Simulation summary

Mg$_{3}$MoPd$_{12}$ (P4/mmm) | DFT (r2SCAN) | average volume per atom 15 Å^3/atom